With r2SCAN+SOC, we obtain for MnRuIrSn (F-43m, #216) a m_orb(Ru) for M ∥ [1 −1 1] of -0.020 Bohr magnetons and a m_orb(Ru) for M ∥ [110] of -0.006 Bohr magnetons.

With r2SCAN+SOC, we obtain for CuMnV4O12 (C2, #5) a m_orb(Cu) for M ∥ [4 0 −1] of 0.033 Bohr magnetons, a m_orb(Mn) for M ∥ [4 0 −1] of -0.004 Bohr magnetons, a Cu orbital magnetic moment (spin quantization axis along b) of 0.032 Bohr magnetons and a Mn orbital magnetic moment (spin quantization axis along b) of -0.004 Bohr magnetons.

With r2SCAN+SOC, we obtain for FeNiRh4Ga2 (P4/mmm, #123) a Ni orbital moment for magnetization along the c axis of 0.076 Bohr magnetons and a Ni orbital moment for magnetization along the a axis of 0.064 Bohr magnetons.

Calculations on ScTaCo4 (F-43m, #216) with r2SCAN+SOC yield a Sc orbital moment for magnetization along the a axis of -0.019 Bohr magnetons and a Co orbital moment for magnetization along the a axis of 0.081 Bohr magnetons.

Calculations on NbNiIrAl (I-4m2) with r2SCAN+SOC yield a Nb orbital moment for magnetization along the a axis of -0.006 Bohr magnetons and a Ni orbital moment for magnetization along the a axis of 0.023 Bohr magnetons.

With r2SCAN+SOC, we obtain for La2CoIr4As3 (P-4m2, #115) a Co orbital moment for magnetization along the c axis of 0.064 Bohr magnetons and a Co orbital moment for magnetization along the a axis of 0.068 Bohr magnetons.

With r2SCAN+SOC, we obtain for Mg4MnAu5 (P4/mmm, #123) a Mn orbital moment for magnetization along the a axis of -0.022 Bohr magnetons.

Calculations on NbNi4Pt (F-43m, #216) with r2SCAN+SOC yield a Ni orbital moment for magnetization along the a axis of 0.013 Bohr magnetons and a Pt orbital moment for magnetization along the a axis of 0.016 Bohr magnetons.

Calculations on Mn4AuS8 (F-43m, #216) with r2SCAN+SOC yield an Au orbital moment for magnetization along the a axis of 0.044 Bohr magnetons and a Mn orbital moment for magnetization along the a axis of -0.004 Bohr magnetons.

Calculations on K2CuFeCl6 (Fm-3m, #225) with r2SCAN+SOC yield a Cu orbital moment for magnetization along the c axis of 0.009 Bohr magnetons and a Cu orbital moment for magnetization along the a axis of 0.003 Bohr magnetons.

With r2SCAN+SOC, we obtain for VCo4Zn3 (I4/mmm, #139) a m_orb(Co) for M ∥ [1 −1 0] of 0.061 Bohr magnetons and a Co orbital moment for magnetization along the c axis of 0.050 Bohr magnetons.

With r2SCAN+SOC, we obtain for CrMnPt14 (P4/mmm) a Cr orbital moment for magnetization along the c axis of 0.088 Bohr magnetons and a m_orb(Cr) for M ∥ [110] of 0.111 Bohr magnetons.

With r2SCAN+SOC, we obtain for MnPdAuIn (F-43m, #216) a Mn orbital moment for magnetization along the a axis of -0.005 Bohr magnetons, a Pd orbital moment for magnetization along the a axis of 0.007 Bohr magnetons and an Au orbital moment for magnetization along the a axis of 0.020 Bohr magnetons.

Calculations on KCaCrBr6 (P-31c, #163) with r2SCAN+SOC yield a Cr orbital moment for magnetization along the c axis of 0.012 Bohr magnetons, a Br orbital moment for magnetization along the c axis of 0.002 Bohr magnetons, a m_orb(Cr) for M ∥ [1 −1 0] of 0.014 Bohr magnetons and a m_orb(Br) for M ∥ [1 −1 0] of 0.002 Bohr magnetons.

With r2SCAN+SOC, we obtain for Pt2FeAl (I4/mmm, #139) a Pt orbital moment for magnetization along the a axis of 0.029 Bohr magnetons.

With r2SCAN+SOC, we obtain for Cu3Mn(SeO3)4 (P-1, #2) an orbital magnetic moment of manganese with spins along [0.39 1 0.47] of -0.004 Bohr magnetons and an orbital magnetic moment of manganese with spins along [0.07 −0.73 1] of -0.003 Bohr magnetons.

With r2SCAN+SOC, we obtain for NiPd2 (Pnma, #62) a Ni orbital magnetic moment (spin quantization axis along b) of 0.075 Bohr magnetons and a Ni orbital moment for magnetization along the c axis of 0.069 Bohr magnetons.

With r2SCAN+SOC, we obtain for Ti2MnNiPt2Ga2 (P-4m2, #115) a Ga orbital moment for magnetization along the c axis of 0.002 Bohr magnetons.

With r2SCAN+SOC, we obtain for Fe2NiZn (P4mm, #99) a Ni orbital moment for magnetization along the c axis of 0.031 Bohr magnetons.

With r2SCAN+SOC, we obtain for VCr2Co5 (I4/mmm, #139) a V orbital moment for magnetization along the c axis of -0.023 Bohr magnetons and a V orbital moment for magnetization along the a axis of -0.020 Bohr magnetons.

Calculations on HfNbMnFe (P4mm, #99) with r2SCAN+SOC yield a Nb orbital moment for magnetization along the c axis of -0.002 Bohr magnetons and a Nb orbital moment for magnetization along the a axis of -0.004 Bohr magnetons.

Calculations on Ni2In-type MnNiGe with r2SCAN+SOC yield a Ni orbital moment for magnetization along the c axis of 0.006 Bohr magnetons and a Ni orbital moment for magnetization along the a axis of 0.008 Bohr magnetons.

With r2SCAN+SOC, we obtain for Sr2YNi9 (R-3m, #166) an Y orbital moment for magnetization along the c axis of -0.003 Bohr magnetons.

Calculations on Y12Co6Ge (Im-3, #204) with r2SCAN+SOC yield an Y orbital moment for magnetization along the a axis of -0.004 Bohr magnetons and a Co orbital moment for magnetization along the a axis of 0.042 Bohr magnetons.

With r2SCAN+SOC, we obtain for MgZrCoNi (F-43m) a Co orbital moment for magnetization along the c axis of 0.050 Bohr magnetons, a Ni orbital moment for magnetization along the c axis of 0.026 Bohr magnetons, a Co orbital moment for magnetization along the a axis of 0.050 Bohr magnetons and a Ni orbital moment for magnetization along the a axis of 0.012 Bohr magnetons.

Calculations on Rb3MnBr7 (P4/mbm) with r2SCAN+SOC yield a Mn orbital moment for magnetization along the c axis of 0.039 Bohr magnetons and a Mn orbital moment for magnetization along the a axis of 0.045 Bohr magnetons.

With r2SCAN+SOC, we obtain for Sc2Fe3Co (P63/mmc, #194) a Sc orbital moment for magnetization along the c axis of -0.005 Bohr magnetons, a Co orbital moment for magnetization along the c axis of 0.055 Bohr magnetons, a Sc orbital moment for magnetization along the a axis of -0.004 Bohr magnetons and a Co orbital moment for magnetization along the a axis of 0.061 Bohr magnetons.

With r2SCAN+SOC, we obtain for AgCuVO4 (I-4, #82) a Cu orbital moment for magnetization along the c axis of 0.085 Bohr magnetons and a Cu orbital moment for magnetization along the a axis of 0.030 Bohr magnetons.

Calculations on Ti2Co2Pt (Cmcm, #63) with r2SCAN+SOC yield a Ti orbital moment for magnetization along the a axis of -0.001 Bohr magnetons and a Co orbital moment for magnetization along the a axis of 0.052 Bohr magnetons.

With r2SCAN+SOC, we obtain for KTl2V3F12 (R-3m) a V orbital moment for magnetization along the c axis of -0.045 Bohr magnetons and a V orbital moment for magnetization along the a axis of -0.029 Bohr magnetons.

With r2SCAN+SOC, we obtain for LiMnP2O7 (C2, #5) an orbital magnetic moment of manganese with spins along [1 0 −0.83] of -0.028 Bohr magnetons.

Calculations on TiV2S6 (C2/m) with r2SCAN+SOC yield a V orbital magnetic moment (spin quantization axis along b) of -0.016 Bohr magnetons.